First-principles data

formula & case & functional & energy of formation for net charge +1 with the electron chemical potential at the VBM [eV] & energy of formation for net charge 0 with the electron chemical potential at the VBM [eV] & energy of formation for net charge -1 with the electron chemical potential at the VBM [eV] \\
\hline
triclinic CaSi$_2$O$_5$ & O-site Cl (ClO), most favourable growth environment for this defect, position 2i, (x, y, z) = (0.07, 0.2, 0.39) & r2SCAN with HSE06 band edges & -1.43 & 4.15 & 8.54 \\